HSE06 hybrid DFT run on zinc-blende ZnS [F-43m], Al on Zn's site next to interstitial H finished: binding energy (positive means attraction) for Fermi level at the valence band maximum = -0.55 eV, binding energy (positive means attraction) for Fermi level in the middle of the gap = 0.09 eV, binding energy (positive means attraction) for Fermi level at the conduction band minimum = 1.12 eV, binding energy (positive means attraction) for neutral pair from neutral constituents = 2.81 eV
HSE06 hybrid DFT run on wurtzite GaN [P63mc], Li on Ga's site next to P on N's site (remark: Li_Ga–P_N can rearrange into a lower defect) finished: binding energy (positive means attraction) for Li_Ga¹⁻ + P_N⁰ → (Li_Ga–P_N)¹⁻ = 1.04 eV, binding energy (positive means attraction) for Li_Ga²⁻ + P_N⁰ → (Li_Ga–P_N)²⁻ = 0.27 eV
r2SCAN meta-GGA run on 4H-SiC [P63mc], N on C's site next to a vacancy of Si (remark: N_C–v_Si can rearrange into a lower defect; v_Si can rearrange into a lower defect) finished: binding energy (positive means attraction) for N_C¹⁺ + Va_Si⁰ → (N_C–Va_Si)¹⁺ = 0.60 eV, binding energy (positive means attraction) for N_C¹⁺ + Va_Si¹⁻ → (N_C–Va_Si)⁰ = 1.67 eV, binding energy (positive means attraction) for N_C¹⁺ + Va_Si²⁻ → (N_C–Va_Si)¹⁻ = 2.65 eV, binding energy (positive means attraction) for N_C¹⁺ + Va_Si³⁻ → (N_C–Va_Si)²⁻ = 3.04 eV
r2SCAN meta-GGA run on β-Ga2O3 [C2/m], N on O's site next to a vacancy of Ga (remark: N_O–v_Ga can rearrange into a lower defect; v_Ga can rearrange into a lower defect) finished: binding energy (positive means attraction) for N_O⁰ + Va_Ga³⁻ → (N_O–Va_Ga)³⁻ = -0.17 eV
PBE0 run on β-Si3N4 [P63/m], C on Si's site next to interstitial O (remark: C_Si–O_i can rearrange into a lower defect; the host may rearrange around O_i(-2)) finished: binding energy (positive means attraction) for C_Si⁰ + O_i²⁻ → (C_Si–O_i)²⁻ = 1.16 eV
HSE06 hybrid DFT run on zinc-blende GaAs [F-43m, No. 216], As-site S complexed with a vacant As site (remark: S_As–v_As can rearrange into a lower defect; v_As can rearrange into a lower defect) finished: binding energy (positive means attraction) for Fermi level at the valence band maximum = -0.21 eV
r2SCAN meta-GGA run on cubic Y2O3 [Ia-3, No. 206], O-site N complexed with a vacant O site finished: binding energy (positive means attraction) for N_O²⁺ + Va_O²⁺ → (N_O–Va_O)⁴⁺ = -0.42 eV, binding energy (positive means attraction) for N_O⁰ + Va_O²⁺ → (N_O–Va_O)²⁺ = 0.20 eV, binding energy (positive means attraction) for N_O¹⁻ + Va_O²⁺ → (N_O–Va_O)¹⁺ = 0.95 eV, binding energy (positive means attraction) for N_O¹⁻ + Va_O¹⁺ → (N_O–Va_O)⁰ = 0.45 eV, binding energy (positive means attraction) for N_O¹⁻ + Va_O⁰ → (N_O–Va_O)¹⁻ = 0.09 eV, binding energy (positive means attraction) for N_O¹⁻ + Va_O¹⁻ → (N_O–Va_O)²⁻ = -0.13 eV
HSE06 hybrid DFT run on baddeleyite-type HfO2, Hf-site Sc complexed with Hf-site Sc finished: binding energy (positive means attraction) for Sc_Hf⁰ + Sc_Hf⁰ → (Sc_Hf–Sc_Hf)⁰ = 1.21 eV, binding energy (positive means attraction) for Sc_Hf¹⁻ + Sc_Hf¹⁻ → (Sc_Hf–Sc_Hf)²⁻ = -0.18 eV
HSE06 hybrid DFT run on zinc-blende AlAs [F-43m], Si on Al's site next to Si on Al's site finished: binding energy (positive means attraction) for Si_Al¹⁺ + Si_Al¹⁺ → (Si_Al–Si_Al)²⁺ = -0.35 eV, binding energy (positive means attraction) for Si_Al¹⁺ + Si_Al¹⁺ + 2 e⁻ → (Si_Al–Si_Al)⁰ = 0.44 eV
r2SCAN meta-GGA run on monoclinic ZrO2 [P2_1/c, No. 14], O-site F complexed with a F interstitial (remark: F_O–F_i can rearrange into a lower defect; F_i can rearrange into a lower defect) finished: binding energy (positive means attraction) for F_O¹⁺ + F_i¹⁻ → (F_O–F_i)⁰ = 0.68 eV
HSE06 hybrid DFT run on bixbyite In2O3 [Ia-3, No. 206], In-site Hf complexed with In-site Sn finished: binding energy (positive means attraction) for Fermi level at the host's own trapped hole's level = -0.32 eV, binding energy (positive means attraction) for Fermi level in the middle of the gap = -0.32 eV, binding energy (positive means attraction) for Fermi level at the conduction band minimum = -0.32 eV, binding energy (positive means attraction) for neutral pair from neutral constituents = -0.32 eV
r2SCAN meta-GGA run on α-quartz SiO2, Si-site C complexed with a Li interstitial (remark: C_Si–Li_i can rearrange into a lower defect) finished: binding energy (positive means attraction) for C_Si⁰ + Li_i¹⁺ → (C_Si–Li_i)¹⁺ = 0.17 eV, binding energy (positive means attraction) for C_Si⁰ + Li_i⁰ → (C_Si–Li_i)⁰ = 2.00 eV
HSE06 hybrid DFT run on wurtzite ZnO, Zn-site Mg complexed with O-site N (remark: the host may rearrange around Mg_Zn–N_O(+3); the host may rearrange around N_O(+3)) finished: binding energy (positive means attraction) for Mg_Zn⁰ + N_O³⁺ → (Mg_Zn–N_O)³⁺ = -0.19 eV
HSE06 hybrid DFT run on hafnon (HfSiO4), O-site N complexed with O-site N (remark: the host may rearrange around N_O–N_O(+3); N_O(+5) may not be converged; the host may rearrange around N_O(+5)) finished: binding energy (positive means attraction) for Fermi level at the valence band maximum = -3.11 eV
r2SCAN meta-GGA run on diamond-cubic Ge [Fd-3m, No. 227], substitutional Si dopant complexed with a substitutional Si dopant finished: binding energy (positive means attraction) for Si_Ge⁰ + Si_Ge⁰ → (Si_Ge–Si_Ge)⁰ = 0.00 eV
HSE06 hybrid DFT run on alpha-Al2O3, Al-site C complexed with Al-site Y finished: binding energy (positive means attraction) for C_Al²⁺ + Y_Al⁰ → (C_Al–Y_Al)²⁺ = 0.71 eV, binding energy (positive means attraction) for C_Al¹⁺ + Y_Al⁰ → (C_Al–Y_Al)¹⁺ = 0.51 eV, binding energy (positive means attraction) for C_Al⁰ + Y_Al⁰ → (C_Al–Y_Al)⁰ = 0.58 eV, binding energy (positive means attraction) for C_Al¹⁻ + Y_Al⁰ → (C_Al–Y_Al)¹⁻ = 0.72 eV